{"compound": "C20H44Li2N4", "space_group": "P-1", "system": "O on N's site, site 2i at 0.11 0.59 0.21, in equilibrium with the phases into which the crystal would decompose", "method": "r²SCAN+rVV10 with HSE06 band edges", "energy of formation for net charge +1 with the electron chemical potential at the VBM [eV]": 0.25, "energy of formation for net charge 0 with the electron chemical potential at the VBM [eV]": 1.62, "energy of formation for net charge -1 with the electron chemical potential at the VBM [eV]": 4.38}
{"compound": "K3Ag3SbAs", "space_group": "R3m", "system": "under 3 GPa pressure", "method": "HISS", "strong-absorption edge at α = 10 × 10⁴ cm⁻¹ [eV]": 2.321, "optical reflectivity at a wavelength of 589 nm [%]": 31.12, "n at 589 nm": 3.484, "optical extinction coefficient at a wavelength of 589 nm": 0.353, "n at 193 nm": 1.201, "optical extinction coefficient at a wavelength of 193 nm": 1.578}
{"compound": "cubic LaTe(100)/tetragonal AlGaAs2(001) [zincblende (100)]", "method": "r²SCAN+rVV10", "remark": "this method failed a lab check: work of separation", "ideal work of separation [J m-2]": 1.06}
{"compound": "distrontium nitride", "space_group": "P-3m1", "method": "r²SCAN+rVV10", "nearest-neighbour Sr–N distance [Å]": 2.59}
{"compound": "TiVS2", "space_group": "Pmma", "method": "r²SCAN + SOC", "E_MAE [meV per magnetic atom]": 0.028}
{"compound": "ordered Ba0.5Ca0.5Ga2O4", "space_group": "Imm2", "method": "r²SCAN", "mean Bader effective charge QB of Ba [e]": 1.65, "mean Bader effective charge QB of Ca [e]": 1.64, "mean Bader effective charge QB of Ga [e]": 1.90, "mean Bader effective charge QB of O [e]": -1.36}
{"compound": "gallium mononitride", "system": "Cd incorporated on the Ga sublattice paired with As incorporated on the N sublattice", "method": "HSE06", "remark": "As_N–Cd_Ga(+3) can rearrange into a lower defect; As_N–Cd_Ga can rearrange into a lower defect; shallow levels aren't counted", "most positive stable net charge [e]": 3}
{"compound": "NiP2O7", "space_group": "P21", "method": "r²SCAN+U shifted to the HSE06 gap", "theoretical excess of the optical onset over the energy gap [eV]": 0.04, "photon energy at which the direct absorption coefficient reaches 10 μm⁻¹ [eV]": 2.27, "linear absorption coefficient (direct transitions, 589 nm) [per μm]": 2.1, "η_max of an ideal 0.5 μm thick solar cell (direct transitions only) [%]": 20.7}
{"compound": "Pt2Cu2Au3", "space_group": "P-1", "method": "r²SCAN", "remark": "metallic, and in good metals electrons carry most of the heat", "bulk/shear modulus ratio": 5.30, "speed of sound (longitudinal) [km s⁻¹]": 3.63, "vt [km s⁻¹]": 1.41, "average acoustic velocity [km s⁻¹]": 1.60, "Debye characteristic temperature [K]": 191, "amorphous limit of the lattice thermal conductivity [W/(m K)]": 0.58}
{"compound": "MnPdAs", "space_group": "P21/m", "method": "r²SCAN", "worst-axis ρ0λ [×10⁻¹⁶ Ω m²]": 39.0}
{"compound": "non-crystalline B2O3–TiO2–Al2O3 (40.8 mol% B2O3, 40 mol% TiO2, 19.2 mol% Al2O3)", "method": "r²SCAN+rVV10", "remark": "a learned potential made the glass", "average Born dynamical charge of aluminum [e]": 2.98, "average Born dynamical charge of boron [e]": 2.46, "average Born dynamical charge of oxygen [e]": -1.87, "average Born dynamical charge of titanium [e]": 4.31}
{"compound": "MnP-type palladium monogermanide", "space_group": "Pnma", "system": "temperature: 300 K", "method": "r²SCAN", "phonon frequency at which cumulative κ_lat reaches 50% of the total [cm-1]": 52, "phonon frequency at which cumulative κ_lat reaches 90% of the total [cm-1]": 124}
{"compound": "Sc3SnC", "space_group": "Pm-3m", "method": "r²SCAN", "mean linear thermal expansivity at 1000 K [×10⁻⁶ K⁻¹]": 9.9, "mean linear thermal expansivity at 1300 K [×10⁻⁶ K⁻¹]": 10.0}
{"compound": "Sn(SO3)2", "space_group": "P21/c", "system": "Cl on O's site, site 4e at 0.09 0.08 0.75, in the growth that favours it most", "method": "r²SCAN with HSE06 band edges", "energy of formation for net charge +1 with the electron chemical potential at the VBM [eV]": -0.35, "energy of formation for net charge 0 with the electron chemical potential at the VBM [eV]": 1.77, "energy of formation for net charge -1 with the electron chemical potential at the VBM [eV]": 5.33}
{"compound": "La2Pd3AuSn2", "space_group": "P3m1", "method": "r²SCAN", "CIELAB lightness L*": 68, "color coordinate a*": -2, "colour coordinate b*": 1, "C* value in CIELAB color space": 2}
{"compound": "La6P5S", "space_group": "C2/m", "method": "r²SCAN+rVV10", "ΔHf [eV per atom]": -2.0}